First-principles data

PET-OMat-S (machine-learned potential) run on MnCo (space group Pmma, No. 51), +1% (001) biaxial strain, out-of-plane dimension fixed finished: lowest q = 0 optical phonon frequency ν_opt (minus sign if imaginary) = 154.2 cm⁻¹
DFT-HSE06 run on FeRuB2 (space group Imm2, No. 44) finished: lowest q = 0 optical phonon frequency ν_opt (minus sign if imaginary) = 235.1 cm⁻¹